First-principles data

Al3 Ga2 In1 N6 (Cm, #8) / DFT-r2SCAN / unit cell volume: 275.1 Å³ / number of formula units Z: 2
ilmenite-type ZnGeO3 (R-3) / r²SCAN+D3(BJ) / unit cell volume (hexagonal axes, 30 atoms): 296.0 Å³ / volume per atom: 9.867 Å³